First-principles data

When lonsdaleite-type Sn is calculated with PBEsol, the cell volume V (4 atoms) is 139.3 Å³.

We ran r2SCAN on rock salt HfC and found that its unit cell volume (8 atoms) is 99.51 Å³.